Task: estimate the r2SCAN result for cubic Ba4Sb3 (I-43d).
Answer: V/N 41.6 Å³/atom

Task: estimate the HSE06 result for cubic Rb2InAlF6 (Fm-3m).
Answer: theoretical VBM–CBM gap 5.11 eV

Task: estimate the r2SCAN result for RbYTe2 (R-3m).
Answer: net spin moment 0.00 μB/atom

Task: estimate the PBEsol result for NaZr2CO2 (P-3m1).
Answer: square-wire resistivity ρ (w = 8 nm, T = 300 K) 27.5 uOhm cm